First-principles data

Crystal  Symmetry  System  Functional  Remark  Result
tetragonal ScNi2Ge3(001) slab  I4/mmm  11.9-Å-thick slab  HISS  -  average DOS within approximately ±0.2 eV of the Fermi level 0.449 states/eV per atom
rhombohedral BaSrIn2  R3m  -  r²SCAN+SOC  -  average DOS within approximately ±0.2 eV of the Fermi level 0.320 states/eV per atom; average vF 2.144 10⁵ m/s
rhombohedral CoAu6  R-3m  -  DFT-PBEsol  -  average DOS within approximately ±0.2 eV of the Fermi level 0.595 states/eV per atom; spin polarisation in the vicinity of the Fermi level -52.44 %; maximum site-projected spin moment 1.814 Bohr magnetons
Ag2NiAu  P4/mmm  at 4.5 GPa  MVS  doubtful: the average over energy may be far from the value at the Fermi level itself, and can even change the other way  average DOS within approximately ±0.2 eV of the Fermi level 0.570 states/eV per atom
trigonal TaMo2S5Se  P3m1  -  HSE06+D3(BJ)  -  average DOS within approximately ±0.2 eV of the Fermi level 0.215 states/eV per atom
tetragonal CaAu2Sn7  I4/mmm  -  DFT-HSE06  -  average DOS within approximately ±0.2 eV of the Fermi level 0.413 states/eV per atom
rhombohedral ScInO(10-11) slab  R-3m  8.9-Å-thick slab  DFT-r2SCAN  -  average DOS within approximately ±0.2 eV of the Fermi level 0.330 states/eV per atom
rock-salt ZnS  Fm-3m  -  DFT (LDA)  -  average DOS within approximately ±0.2 eV of the Fermi level 0.255 states/eV per atom; average vF 3.885 10⁵ m/s